Formula	Space group	Functional	Result
trigonal MgCdNF	P3m1	PET-OMat-S (machine-learned potential)	unit cell volume (4 atoms) 63.90 Å³; volume per atom 15.97 Å³
tetragonal Na2Li2TiSe4	I-42m	r2SCAN+rVV10	unit cell volume 489.1 Å³; number of atoms in the cell 18; volume per atom 27.17 Å³
wurtzite indium monoantimonide	P63mc	r2SCAN	unit cell volume 141.0 Å³; number of atoms in the cell 4; volume per atom 35.25 Å³
tetragonal LaIn2O4I	P4/mmm	r2SCAN	unit cell volume (8 atoms) 147.6 Å³; volume per atom 18.45 Å³